According to r²SCAN+rVV10, tetragonal HgGaAlSe<sub>4</sub> (space group I-4) has an average Bader volume per Hg atom of 25.7 Å^3, an average Bader volume per Ga atom of 14.6 Å^3, an average Bader volume per Al atom of 6.4 Å^3 and an average Bader volume per Se atom of 32.9 Å^3. At the DFT-r2SCAN level, amorphous Hf<sub>0.76</sub>Sr<sub>0.24</sub>O<sub>1.369</sub>N<sub>0.261</sub> (remark: a learned potential made the glass) shows a static dielectric constant of 18.667. At the DFT-r2SCAN level, monoclinic HoTa<sub>3</sub>O<sub>9</sub> (space group P2<sub>1</sub>/m) (remark: 4f moments left out) shows a net magnetization of 0.0 μ_B/atom. According to DFT-r2SCAN, hexagonal YScPd<sub>4</sub>Ga<sub>2</sub> (space group P-6m2) has a shear modulus of 36.7 GPa, a Young's modulus E of 100 GPa, a lateral contraction ratio ν of 0.36, a ρ<sub>calc</sub> of 8.16 g/cc, a bulk modulus of 123 GPa and an elastic anisotropy (universal index) of 0.11. At the DFT-HSE06 level, orthorhombic BaYCuTeSe<sub>2</sub> (space group Cmcm) shows a calculated minimum vertical gap between the valence and conduction bands of 1.65 eV, a calculated electronic band gap E<sub>g</sub> with SOC included of 1.32 eV and a calculated minimum direct band gap with spin-orbit coupling of 1.50 eV. According to DFT-r2SCAN, hexagonal PrRe<sub>2</sub> (space group P6<sub>3</sub>/mmc) has a ρ<sub>calc</sub> of 14.5 g/cc. At the r²SCAN+rVV10 level, rhombohedral K<sub>3</sub>Ce<sub>3</sub>MgS<sub>8</sub> (space group R-3m) shows a density of states at the Fermi level of 0.91 per eV per atom. According to r²SCAN+SOC, free holes in tetragonal CaSn<sub>2</sub>S<sub>3</sub> (space group I4/mmm) (remark: The undoped crystal's own electrons and holes change the coefficient by 10 μV/K or more up to 10¹⁹ per cm³ at 600 K and up to 10¹⁹ at 900 K, and the second set's often at heavier doping and lower temperature too. Those values hang on the gap, and on giving electrons and holes the same relaxation time. r2SCAN usually makes a gap too narrow. HSE06 gives these bands a gap of 0.47 eV) has a peak thermoelectric power factor per relaxation time at 900 K for a thermopower magnitude of 100 μV/K or more of 42 ×10¹⁰ W/(m K² s). At the optB88-vdW level, NbTiCN (space group P-6m2) shows a density of states within about 0.2 eV of the Fermi energy of 0.470 states/eV per atom. At the DFT-r2SCAN level, brannerite-type MgV2O6 (space group C2/m) shows an average Bader volume per Mg atom of 5.0 Å^3, an average Bader volume per V atom of 6.7 Å^3 and an average Bader volume per O atom of 13.8 Å^3. At the DFT-r2SCAN level, CsSb2F7 (space group C2/c) shows a bulk modulus K of 18 GPa. At the r²SCAN with HSE06 band edges level, the point defect Si<sub>V</sub> in rhombohedral BaZn<sub>3</sub>V<sub>2</sub>O<sub>8</sub>(OH)<sub>2</sub> (space group R-3m) (remark: By its imaginary polar vibration the perfect crystal would distort at 0 K, and these numbers are for the undistorted form) shows a number of unpaired electrons per defect of charge 0 of 1 and a number of unpaired electrons per defect of charge -1 of 0.00. At the HSE06+SOC level, conduction-band electrons in orthorhombic Mg<sub>2</sub>SiO<sub>4</sub> (space group Cmc2<sub>1</sub>) shows a 300 K Seebeck coefficient when doped to 1e+18 carriers per cubic centimeter of -369 μV/K, a 300 K Seebeck coefficient when doped to 1e+19 carriers per cubic centimeter of -182 μV/K and a 300 K Seebeck coefficient when doped to 1e+20 carriers per cubic centimeter of -53 μV/K. According to DFT-r2SCAN, trigonal Ba<sub>2</sub>(CN<sub>2</sub>)F<sub>2</sub> (space group P-3m1) has a formation enthalpy of -2.3 eV/atom. According to DFT-r2SCAN, rhombohedral Pd<sub>4</sub>Ga<sub>3</sub>Si (space group R3) has an average Bader volume per Pd atom of 16.7 Å^3, an average Bader volume per Ga atom of 12.3 Å^3 and an average Bader volume per Si atom of 12.7 Å^3. At the DFT-r2SCAN level, hexagonal Lu<sub>3</sub>NiGa<sub>5</sub> (space group P-62m) shows a nearest-neighbour bond length d(Ni–Ga) of 2.60 angstrom, a closest Ga–Ga contact distance of 2.63 angstrom and a nearest-neighbour bond length d(Lu–Ni) of 2.74 angstrom. According to DFT-HSE06, C20H14O2S2 (space group C2/c) has a calculated band gap E<sub>g</sub> of 3.0 eV. According to DFT-PBEsol, Ti2VPtN (space group P4/mmm) has a density of states within about 0.2 eV of the Fermi energy of 0.722 states/eV per atom. According to DFT-HSE06, Pt5AlSi (space group P4/mmm) has a density of states within about 0.4 eV of the Fermi energy of 0.324 states/eV per atom. According to rev-vdW-DF2, trigonal ZrSnPtS<sub>6</sub> (space group P3m1) (+1% biaxial strain in the (0001) plane) has a directionally averaged hole effective mass (harmonic mean) of 1.391 m_0, a strain energy E<sub>s</sub> of 2.073 meV per atom and a direction-averaged in-plane stress σ<sub>ip</sub> (positive for tension) of 1.642 GPa. According to DFT-HSE06, monoclinic La<sub>3</sub>Ga<sub>2</sub>Se<sub>7</sub> (space group P2<sub>1</sub>) has a calculated minimum vertical gap between the valence and conduction bands of 2.19 eV and a calculated electronic band gap E<sub>g</sub> with SOC included of 2.16 eV. According to r²SCAN+U, monoclinic Sr<sub>2</sub>CoTeO<sub>6</sub> (space group P2<sub>1</sub>/c) has a MFP above which phonons contribute half of κ<sub>L</sub> at 300 K from the Boltzmann transport equation with r²SCAN+U of 12.3 nm, a 4-phonon to total scattering rate ratio τ<sub>4ph</sub>⁻¹/τ<sub>tot</sub>⁻¹ for heat-carrying modes (phonon BTE, r2SCAN+U, 300 K) of 13.9 % and an enhancement of lattice thermal conductivity by isotopic purification at 300 K (r2SCAN+U) of 0.24 %. According to DFT-HSE06, Ga2SnI6 (space group R3) has a calculated band gap E<sub>g</sub> of 2.6 eV. At the r²SCAN+SOC level, holes in Ag2InAlTe4 (space group I-4) (remark: The undoped crystal's own electrons and holes change the coefficient by 10 μV/K or more up to 10¹⁸ per cm³ at 900 K, and the second set's often at heavier doping and lower temperature too. Those values hang on the gap, and on giving electrons and holes the same relaxation time. r2SCAN usually makes a gap too narrow. HSE06 gives these bands a gap of 1.32 eV) shows a maximum S²σ/τ at 300 K of 6.3 ×10¹⁰ W/(m K² s), a maximum S²σ/τ at 600 K of 19 ×10¹⁰ W/(m K² s) and a maximum S²σ/τ at 900 K of 33 ×10¹⁰ W/(m K² s).